DFT results

Compound, Symmetry, Functional, Result
Hg2Zn3S4Se, #160, PBEsol, volume of the conventional unit cell (hexagonal axes) 663.5 Å³; number of atoms in the cell 30
C3Cl3BrN2S3, P21/m, rVV10, cell volume (Z = 2) 500.4 Å³
Tl2Au2SnS4, #13, r2SCAN+rVV10, cell volume V 454.3 Å³; number of atoms in the cell 18
SnCd3Te4, #121, r2SCAN, unit-cell volume (Z = 2) 607.0 Å³
NbPt, #51, HSE06, unit cell volume (Z = 2) 64.07 Å³
YNiAs, P-62m, r2SCAN, conventional cell volume 158.0 Å³; number of atoms in the cell 9
Zr3TiAs4, #156, r2SCAN, unit cell volume (8 atoms) 157.4 Å³
RbSr2Th2Ti4VO16, #14, r2SCAN, cell volume 677.6 Å³; number of atoms in the cell 52
Ga5As3Sb2, #8, PBEsol, volume of the unit cell (20 atoms) 498.4 Å³; volume per atom 24.92 Å³
MnFeB, #69, revTPSS, cell volume 210.0 Å³; number of atoms in the cell 24; volume per atom 8.750 Å³
WZ aluminium arsenide, -, r2SCAN, conventional cell volume (Z = 2) 91.56 Å³; volume per atom 22.89 Å³
rock-salt CaTe, Fm-3m, HSEsol, cell volume V (Z = 4) 252.3 Å³; volume per atom 31.54 Å³